Task: estimate the GFN1-xTB (tight binding) result for cubic BAs (space group F-43m) (-2.4% biaxial strain in the (001) plane).
Answer: mh* (harmonic average over directions) 0.200 m0, E_strained − E_unstrained 16.07 meV per atom and direction-averaged in-plane stress σip (positive for tension) -8.546 GPa